DFT results

| compound | space group | theory | remark | result |
|---|---|---|---|---|
| LaIn3Se6 | P21/m, no. 11 | r2SCAN+rVV10 | - | E_hull 24 meV/atom; cohesive energy 3.91 eV atom⁻¹; ρ 6.22 g/cm3 |
| Ca8Mn5Ti3O24 | P4/mmm, no. 123 | r2SCAN+U | - | E_hull 61 meV/atom; ρ 4.32 g/cm3 |
| C4H2F2N2O3 | P212121, no. 19 | r2SCAN+rVV10 | - | E_hull 155 meV/atom; cohesive energy 5.12 eV atom⁻¹; ρ 2.04 g/cm3 |
| Sr2CeHfO6 | P21/c, no. 14 | r²SCAN | - | E_hull 27 meV/atom; cohesive energy 6.62 eV atom⁻¹; ρ 6.62 g/cm3; formation energy per atom including spin-orbit coupling -3.525 eV atom⁻¹ |
| BaBi6O4(AsO4)4 | P-1 | r²SCAN | - | E_hull 0.0 meV/atom; cohesive energy 4.29 eV atom⁻¹; ρ 7.18 g/cm3; formation energy per atom including spin-orbit coupling -1.478 eV atom⁻¹ |
| Li4Ni7O14 | P-1, no. 2 | r2SCAN+U | - | E_hull 39 meV/atom; ρ 4.76 g/cm3 |
| Gd2(CO3)3 | I213, no. 199 | r²SCAN | - | E_hull 0.0 meV/atom; cohesive energy 6.43 eV atom⁻¹; ρ 4.18 g/cm3 |
| Rb2NaOBr | P4/mmm, no. 123 | r2SCAN+rVV10 | - | E_hull 61 meV/atom; cohesive energy 2.93 eV atom⁻¹; ρ 3.49 g/cm3 |
| Bi2ZnTiO6 | P4mm, no. 99 | r²SCAN | - | E_hull 60 meV/atom; cohesive energy 4.71 eV atom⁻¹; ρ 7.74 g/cm3; formation energy per atom including spin-orbit coupling -1.838 eV atom⁻¹ |
| Ba2CuFe2F14 | C2/c, no. 15 | r2SCAN+U | - | E_hull 45 meV/atom; ρ 4.38 g/cm3 |
| Ba2Fe7O18 | P-1 | r2SCAN+U | - | E_hull 142 meV/atom; ρ 5.33 g/cm3 |
| NaThCoH6 | F-43m, no. 216 | r²SCAN | - | E_hull 0.0 meV/atom; cohesive energy 3.28 eV atom⁻¹; ρ 6.26 g/cm3; formation energy per atom including spin-orbit coupling -0.417 eV atom⁻¹ |
| KNaNp2Br8 | P-1, no. 2 | r2SCAN+U | - | E_hull 57 meV/atom; ρ 4.39 g/cm3 |
| Rb2LiTiSb2 | Ibam | r2SCAN+rVV10 | - | E_hull 0.0 meV/atom; cohesive energy 2.97 eV atom⁻¹; ρ 4.02 g/cm3; formation energy per atom including spin-orbit coupling -0.673 eV atom⁻¹ |
| SnH4 | C2/c | r2SCAN+rVV10 | - | E_hull 259 meV/atom; cohesive energy 2.31 eV atom⁻¹; ρ 2.78 g/cm3; formation energy per atom including spin-orbit coupling 0.256 eV atom⁻¹ |
| Sr2CoTaO6 | Fm-3m | r²SCAN | - | E_hull 0.0 meV/atom; cohesive energy 6.16 eV atom⁻¹; ρ 7.25 g/cm3; formation energy per atom including spin-orbit coupling -2.830 eV atom⁻¹ |
| K3Ho2ErSe6 | C2/m | r2SCAN+rVV10 | 4f levels left out | E_hull 0.0 meV/atom; ρ 5.37 g/cm3 |
| AgCo(SeO3)2 | Pna21, no. 33 | r2SCAN+U | - | E_hull 12 meV/atom; ρ 5.41 g/cm3 |
| Gd4Hf3O12 | P-1, no. 2 | r²SCAN | - | E_hull 15 meV/atom; cohesive energy 7.43 eV atom⁻¹; ρ 8.83 g/cm3; formation energy per atom including spin-orbit coupling -3.780 eV atom⁻¹ |
| K2PbUTe4 | P2/m, no. 10 | r2SCAN+rVV10 | - | E_hull 0.0 meV/atom; cohesive energy 3.67 eV atom⁻¹; ρ 5.83 g/cm3; formation energy per atom including spin-orbit coupling -1.023 eV atom⁻¹ |
| Ra3Si2B6O16 | P-1, no. 2 | r²SCAN | - | E_hull 0.0 meV/atom; cohesive energy 6.50 eV atom⁻¹; ρ 5.40 g/cm3; formation energy per atom including spin-orbit coupling -2.928 eV atom⁻¹ |
| V4MoSe10 | R3m, no. 160 | r2SCAN+rVV10 | - | E_hull 5 meV/atom; cohesive energy 4.35 eV atom⁻¹; ρ 5.87 g/cm3 |
| Pb2NiPdO6 | R3 | r2SCAN+U | - | E_hull 84 meV/atom; ρ 9.02 g/cm3; formation energy per atom including spin-orbit coupling -0.905 eV atom⁻¹ |
| Tl2Ba4O6(CO3) | Cm, no. 8 | r²SCAN | - | E_hull 0.0 meV/atom; cohesive energy 4.96 eV atom⁻¹; ρ 6.64 g/cm3; formation energy per atom including spin-orbit coupling -2.111 eV atom⁻¹ |